DFT results

According to r²SCAN+U, Li3MnO4 (Pmn2_1, #31) has a shear modulus of elasticity of 35.1 GPa, an elastic modulus of 90.4 GPa, a Poisson coefficient of 0.29, a ρ of 2.81 g/cm³, a B of 70.3 GPa and a universal anisotropy index (5G_V/G_R + K_V/K_R − 6) of 0.03. According to r²SCAN+rVV10, Bi4La2Mg (P-4m2, #115) has a shear modulus of elasticity of 24.6 GPa, an elastic modulus of 63.0 GPa, a Poisson coefficient of 0.28, a ρ of 8.29 g/cm³, a B of 43.7 GPa and a universal anisotropy index (5G_V/G_R + K_V/K_R − 6) of 1.6. According to r²SCAN+U, Ca6VMo5O24 (P-1) has a shear modulus of elasticity of 38 GPa and an elastic modulus of 98 GPa. According to r2SCAN, GaMn3Ti2 (P6_3/mmc, #194) has a shear modulus of elasticity of 81 GPa and an elastic modulus of 183 GPa. According to r2SCAN, Hf2ZrRh4Si4 (Immm) has a shear modulus of elasticity of 98.9 GPa, an elastic modulus of 255 GPa, a Poisson coefficient of 0.29, a ρ of 9.50 g/cm³, a B of 203 GPa and a universal anisotropy index (5G_V/G_R + K_V/K_R − 6) of 0.25. According to r2SCAN, BiVO4 (Pbcn) has a shear modulus of elasticity of 37 GPa and an elastic modulus of 97 GPa. According to r2SCAN, Cu7Y3Zn2 (R-3m, #166) has a shear modulus of elasticity of 41.2 GPa, an elastic modulus of 109 GPa, a Poisson coefficient of 0.32, a ρ of 7.29 g/cm³, a B of 103 GPa and a universal anisotropy index (5G_V/G_R + K_V/K_R − 6) of 0.11. At the r2SCAN level, KNiGa4Ge2 (P4/mmm) shows a shear modulus of elasticity of 21 GPa and an elastic modulus of 56 GPa. At the r²SCAN+rVV10 level, MoW5 (Cmmm, #65) shows a shear modulus of elasticity of 159 GPa and an elastic modulus of 409 GPa. At the r2SCAN level, ScZn5Zr2 (I4/mmm, #139) shows a shear modulus of elasticity of 42.4 GPa, an elastic modulus of 112 GPa, a Poisson coefficient of 0.32, a ρ of 6.76 g/cm³, a B of 101 GPa and a universal anisotropy index (5G_V/G_R + K_V/K_R − 6) of 2.0. At the r2SCAN level, Hf3Al2 (P42/mnm) shows a shear modulus of elasticity of 75.6 GPa, an elastic modulus of 188 GPa, a Poisson coefficient of 0.24, a ρ of 10 g/cm³, a B of 122 GPa and a universal anisotropy index (5G_V/G_R + K_V/K_R − 6) of 0.40. In the lab, Hf3Al2 (P42/mnm) shows a density of 9.941 g/cm³ (X-ray). At the r2SCAN level, Mg3PdRh (Cmcm, #63) shows a shear modulus of elasticity of 49.7 GPa, an elastic modulus of 124 GPa, a Poisson coefficient of 0.24, a ρ of 5.71 g/cm³, a B of 76.2 GPa and a universal anisotropy index (5G_V/G_R + K_V/K_R − 6) of 0.88.